| Crystal | Space group | System | Method | Result |
|---|---|---|---|---|
| Al3PtY3Ge2 | #189 | (10-10) face, terminated by Y over Ge | DFT-r2SCAN | vertical relaxation of surface yttrium (negative towards the centre of the slab) -0.07 Å |
| KCrF3 | C2/m | (021) surface, ending in 2 F over F | r²SCAN+U | vertical relaxation of surface fluorine (negative towards the centre of the slab) -0.36 Å |
| alpha-mercury(II) iodide | - | (1 1 3) face, terminated by I over Hg | r²SCAN+rVV10 | vertical relaxation of surface iodine (negative towards the centre of the slab) 0.35 Å |
| thiospinel CuTi2S4 | Fd-3m | (111) surface, ending in half a plane of Ti over Cu | DFT-r2SCAN | vertical relaxation of surface titanium (negative towards the centre of the slab) -0.51 Å |
| PdNiSi2 | #11 | (1 0 -1) face, terminated by NiPd over Si | DFT-r2SCAN | vertical relaxation of surface nickel (negative towards the centre of the slab) -0.17 Å; vertical relaxation of surface palladium (negative towards the centre of the slab) -0.07 Å |
| titanium trialuminide | #139 | (1 0 1) face, terminated by half a plane of Al over Al, Al, Ti, Al, Al, Al and Ti | DFT-r2SCAN | vertical relaxation of surface aluminum (negative towards the centre of the slab) 0.07 Å |
| Mg2La | #194 | (10-11) face, terminated by half a plane of Mg over 2 Mg | DFT-r2SCAN | vertical relaxation of surface magnesium (negative towards the centre of the slab) -0.22 Å |
| titanium(IV) sulfide | #166 | (0001) face, terminated by S over Ti | r²SCAN+rVV10 | vertical relaxation of surface sulfur (negative towards the centre of the slab) 0.02 Å |